compound  space group  system  method  result
Na2ZnP2O7  P42/mnm, No. 136  -  DFT (r2SCAN)  hull distance 9 meV atom⁻¹; cohesive energy 4.86 eV atom⁻¹; ρ_calc 3.11 g/cm^3
cubic NaF(100) on top of monoclinic Ag2SiS3(001)  -  -  r2SCAN+rVV10  work of separation 0.318 J m⁻²; shortest interfacial contact distance 2.42 angstrom; interfacial dipole -0.655 eV
Cd2B2O5  P-1, No. 2  interstitial hydrogen atom  hybrid DFT (HSE06)  transition level ε(-1/+1) measured from the VBM 3.84 eV; transition level ε(-1/+1) measured down from the CBM 0.51 eV
La6Si2Sb  Immm, No. 71  -  DFT (r2SCAN)  calculated E_gap 0.00 eV
Ta2NbSe6  C2/m  -  r2SCAN+rVV10  N(EF) 0.41 per eV per atom
ErTi2Ga4  I4/mmm, No. 139  -  DFT (r2SCAN)  mean ε2 over 800–2500 nm (interband only, no Drude term) 32
Ti3Co2Sn3  P-62m, No. 189  -  DFT (r2SCAN)  average QTAIM atomic volume of Ti 11.0 Å3; average QTAIM atomic volume of Co 16.6 Å3; average QTAIM atomic volume of Sn 23.1 Å3
Ti2FeRh  P4/mmm, No. 123  -  DFT (r2SCAN)  zz component of the Rh electric-field-gradient tensor in its principal axis system -1.23 ×10²¹ V/m²; ηQ(Rh) 0.00